Computed values

Within PBEsol, tetragonal LuPa3N4 (No. 129) is found to have a net magnetic moment of 0.00 μB/formula unit.